DFT results

| Compound | Space group | Functional | Remark | Total magnetic moment per formula unit [μB] |
|---|---|---|---|---|
| KAg<sub>6</sub>BiO<sub>8</sub> | Pm-3, #200 | r2SCAN | - | 0.00 |
| RuNiCo2 | P4/mmm | LDA | another spin order may be lower | 3.29 |
| PbFeO(BO<sub>3</sub>) | Pnma, #62 | LAK | in its own antiferromagnetic order | 0.00 |
| KNa<sub>2</sub>BP<sub>2</sub> | Pnnm, #58 | r²SCAN+rVV10 | - | 0.00 |
| YMgFeCo | Pmma, #51 | r2SCAN | - | 0.00 |
| KBa7MgAl12SbO24 | R3m | r2SCAN | - | 0.00 |
| Yb<sub>4</sub>ZrN<sub>4</sub> | P2/m, #10 | r2SCAN | the magnetic order is undecided | 0.00 |
| Mg<sub>3</sub>MnN | Pm-3m, #221 | r2SCAN | - | 4.1 |